Calculated properties

Q: What does DFT (LDA) give for hexagonal C6N6O3 (No. 176)?
A: The volume of the unit cell is 353.3 Å³, the number of formula units Z is 2 and the volume per atom is 11.78 Å³.